DFT-r2SCAN predicts that the Ba-Sr-Ca compound Ba4Sr2Ca3 (space group P-1) has a nearest-neighbour spacing d(Ca–Ca) of 4.15 angstrom, a NN Ba–Ca separation of 4.18 angstrom, a NN Sr–Ca separation of 4.18 angstrom, a NN Ba–Sr separation of 4.20 angstrom and a nearest-neighbour spacing d(Ba–Ba) of 4.23 angstrom.

r2SCAN+U predicts that the lanthanum vanadium oxide La3VO6 (space group Cmc21) (at 600 K) has a κ_lat (a axis) of 1.6 W/(m·K), a κph ∥ b of 1.4 W/(m·K) and a phonon thermal conductivity parallel to c of 1.9 W/(m·K).

DFT-r2SCAN predicts that the actinium copper oxide Ac2Cu2O5 (space group C2/m) has a NN Cu–O separation of 1.86 angstrom and a NN Ac–O separation of 2.48 angstrom.

DFT (LDA) gives Ge5 S2 Sn1 Te4 (space group Cm) (remark: doubtful) an effective mass of electrons of 0.24 m0.

DFT-r2SCAN predicts that Cl1 O2 Rb1 Se1 (space group P21/m) has an energy above the convex hull of 10 meV atom⁻¹, an E_coh per atom of 3.35 eV/atom and a density ρ of 3.19 g/cc.

DFT-r2SCAN predicts that the lanthanum rhodium copper antimonide La2Rh4CuSb3 (space group P-4m2) has a calculated fundamental gap including spin–orbit effects of 0.00 eV.

DFT-r2SCAN predicts that Sr2Pd4GaGe3 (space group P-4m2) has an imaginary part of the interband dielectric function at 3 eV of 4.3 and an imaginary part of the interband dielectric function at 5 eV of 6.2.

r2SCAN+U gives NaNiF3 (space group Cmcm) a sodium electric field gradient (Vzz) of 0.33 ×10²¹ V/m², a quadrupole asymmetry parameter for sodium of 0.91, a size of the Na NMR quadrupolar coupling CQ of 0.831 MHz, a highest ν_NQR(Na) of 0.469 MHz, a nickel electric field gradient (Vzz) of -1.65 ×10²¹ V/m² and a quadrupole asymmetry parameter for nickel of 0.33.

DFT-r2SCAN gives CaPtTeO6 (space group P312) (at 300 K) a lattice thermal conductivity along the a axis within a single 100 nm grain of 12 W/(m·K), a b-axis lattice thermal conductivity of a single 100 nm grain of 12 W/(m·K) and a lattice thermal conductivity along the c axis within a single 100 nm grain of 3.5 W/(m·K).

r2SCAN+rVV10 with HSE06 band edges gives the V_Al defect in silver mercury aluminum telluride AgHg2AlTe4 (space group I-42m) a zero-phonon line for electron capture in charge state -1 of 0.59 eV, a lattice relaxation energy for electron capture by the -1 charge state of 1.16 eV, an average phonon energy ⟨ħω⟩ for electron trapping at a defect of charge -1 of 10 meV, a HR factor S, lower limit (e⁻ capture, charge state -1) of 122.0 and a classical activation energy for non-radiative electron capture by a centre of charge -1 of 0.07 eV.

r2SCAN+rVV10 predicts that I1 S1 Y1 (space group Pmmn) has an effective mass of electrons of 1.30 m0.

r2SCAN with HSE06 band edges predicts that the F_S defect in Ga1 La1 O1 S2 (space group Pbcm) (site 4d at 0.34 0.51 0.25, in the growth that favours it most) has a charge-state +1 formation energy (EF at the VB maximum) of -0.66 eV, a charge-state 0 formation energy (EF at the VB maximum) of 1.82 eV and a charge-state -1 formation energy (EF at the VB maximum) of 3.68 eV.

r2SCAN + SOC gives the potassium calcium magnesium fluoride K2CaMgF6 (space group P4/mmm) a VB spin splitting of 0.00 meV, a VB spin-splitting coefficient α of 0.00 eV Å, a spin splitting ΔCB of 0.00 meV and a k-linear conduction-band spin-splitting coefficient of 0.00 eV Å.

r2SCAN+rVV10 gives the tantalum cobalt antimonide Ta3Co3Sb4 (space group I-43d) a density ρ of 11.78 g/cc, an energy relative to the most stable decomposition products of 253 meV atom⁻¹ and an E_coh per atom of 5.16 eV/atom.

DFT-r2SCAN gives the strontium yttrium aluminum oxide SrYAl3O7 (space group Cmm2) an electron m* (∥ b) of 0.46 m0, an effective mass of electrons along the crystallographic a axis of 0.48 m0 and a me* along c of 0.52 m0.

DFT-r2SCAN predicts that Al11O15N (space group P1) has a lattice contribution to the thermal conductivity at 300 K, maximized over direction (Boltzmann equation, r2SCAN functional) of 30.18 W/(m·K).